First-principles data

half-Heusler MnNiSb [F-43m] by DFT-r2SCAN -> phonon free energy at 50 K 31 meV/atom, phonon free energy at 100 K 28 meV/atom, phonon free energy at 200 K 10 meV/atom, phonon free energy at 298 K -18 meV/atom, phonon free energy at 600 K -148 meV/atom, phonon free energy at 1000 K -380 meV/atom
Ba3 Mg1 Si2 [Ibam] by DFT-r2SCAN -> phonon free energy at 50 K 23 meV/atom, phonon free energy at 100 K 16 meV/atom, phonon free energy at 200 K -10 meV/atom, phonon free energy at 298 K -48 meV/atom, phonon free energy at 600 K -207 meV/atom, phonon free energy at 1000 K -478 meV/atom